Simulation summary

| compound | space group | system | theory | remark | result |
|---|---|---|---|---|---|
| LiAgNpCl6 | P-31c, No. 163 | - | r2SCAN+rVV10 | - | hole mass (in the ab plane) 7.1 m_e; hole mass (along c) 30 m_e |
| ordered Hg0.3125Cd0.6875P2 | P1, No. 1 | - | r2SCAN+rVV10 | - | shear modulus 28 GPa; Young's modulus 74 GPa |
| AgNbO(SeO3)2 | Cmcm, No. 63 | electrons | HSE06 + spin-orbit coupling | - | Seebeck coefficient at 300 K (doping 1e+18 per cm³) -663 μV/K; Seebeck coefficient at 300 K (doping 1e+19 per cm³) -464 μV/K; Seebeck coefficient at 300 K (doping 1e+20 per cm³) -267 μV/K; Seebeck coefficient at 300 K (doping 1e+21 per cm³) -87 μV/K |
| Y2Co5Ga4 | Fmmm, No. 69 | - | r2SCAN | - | states at the Fermi level 0.43 per eV per atom |
| film of cubic rhodium(100) on orthorhombic palladium disulfide (001) | - | - | r2SCAN+rVV10 | this method failed a lab check: work of separation | work of separation 2.18 J/m² |
| Y2AlBN4 | P-6m2, No. 187 | - | SevenNet-0 (machine-learned potential) | - | lowest optical phonon at the zone centre (negative if imaginary) -553.6 cm⁻¹ |
| Mg3Rh2Pd | P4/mmm, No. 123 | - | r2SCAN | - | plasma frequency 5.72 eV; rms Fermi velocity 7.28 ×10⁵ m/s; resistivity times mean free path 11.4 ×10⁻¹⁶ Ω m²; lowest plasma frequency 5.36 eV; highest plasma frequency 5.90 eV; resistivity times mean free path along best axis 10.4 ×10⁻¹⁶ Ω m² |
| RbPbAuS2 | Cmme, No. 67 | - | r2SCAN shifted to the HSE06 gap + spin-orbit coupling | - | refractive index at long wavelengths 2.59; electronic permittivity 6.69; refractive index at 589 nm 2.94; birefringence at long wavelengths 0.042; birefringence at 589 nm 0.096; onset of direct absorption at 1 per μm 1.62 eV |
| Ta8W | I4/mmm, No. 139 | - | PBEsol + spin-orbit coupling | - | electron phonon coupling lambda 0.72; three lowest branches share of lambda 18 %; superconducting temperature 4.1 K; superconducting temperature anisotropic 4.2 K; superconducting temperature by McMillan's formula 4.4 K; superconducting temperature by Allen and Dynes formula 4.5 K |
| amorphous Al0.5Hf0.5O1.07N0.46 on a gallium nitride substrate | - | - | r2SCAN | a learned potential made the glass | insulator density 6.77 g/cm³; insulator's optical permittivity 4.16 |
| ordered Ta0.5Nb0.5Pt2Al3 | I4/mmm, No. 139 | - | LDA | - | density of states within about 0.4 eV of the Fermi level 0.342 states/eV per atom |
| ordered TiPtGe0.5Sn0.5 | R3m, No. 160 | - | PBEsol | - | electron effective mass 0.57 electron masses |
| C22H32N12O10Zn | P-1, No. 2 | - | r2SCAN+rVV10 shifted to the HSE06 gap | - | refractive index at long wavelengths 1.76; electronic permittivity 3.09; refractive index at 589 nm 1.80; birefringence at long wavelengths 0.418; birefringence at 589 nm 0.475; Abbe number 22 |
| TlCrP2S7 | C2, No. 5 | - | r2SCAN | - | electron density of states mass 5.0 m_e; effective density of conduction states at 300 K 2.8e+20 per cm³; distance to the next conduction band of its spin 0.05 eV; hole mass 3.9 m_e; hole density of states mass 2.7 m_e; effective density of valence states at 300 K 1.1e+20 per cm³ |
| MgGa | P4/mmm, No. 123 | - | r2SCAN | - | unscreened plasma energy of free electrons 9.91 eV; least unscreened plasma energy over polarisations 9.37 eV; lowest plasmon 13.24 eV; plasmonic quality −ε1/ε2 at 633 nm 0.76; sunlight absorbed by an opaque piece 17 %; daylight through a 10 nm film 20 % |
| lanthanum orthoniobate | Cmc21, No. 36 | T/K = 300 | r2SCAN | - | isochoric heat capacity 2.39 MJ/(m³ K) |
| Fe-langasite Sr3Fe3TaSi2O14 | - | - | r2SCAN+U | - | Curie Weiss temperature -128 K |
| YbNbO4 | C2/c | - | r2SCAN | - | electrons per atom (filled shells, O 2p) 4.8; band centre from the valence band top (filled shells, O 2p) -2.55 eV |
| ordered Ge0.5Si0.5Se2 | Aea2, No. 41 | - | r2SCAN+rVV10 | - | formation energy -0.40 eV per atom |
| cubic Ti3Sb | - | dilute Al solute | r2SCAN | it replaces Sb; with a chemical potential of -1.78 eV for the replaced atom | heat of solution from its element -0.88 eV |
| Co3PtPd2 | P3m1, No. 156 | - | SOGGA11 | - | density of states within about 0.4 eV of the Fermi level 1.244 states/eV per atom; spin polarisation near the Fermi level -61.44 %; largest spin moment on one atom 1.967 μB |
| Li2VF6 | P42/mnm | - | r2SCAN+U | - | energy above hull 0.0 meV/atom; density 3.19 g/cm³ |
| TiRhAu | Imm2, No. 44 | - | r2SCAN | - | resistivity times mean free path along worst axis 24.5 ×10⁻¹⁶ Ω m² |
| Ba2Pd6ZnIn | R-3, No. 148 | - | r2SCAN | - | mean Bader basin volume (Ba) 27.4 Å³; mean Bader basin volume (Pd) 21.7 Å³; mean Bader basin volume (Zn) 14.6 Å³; mean Bader basin volume (In) 22.1 Å³ |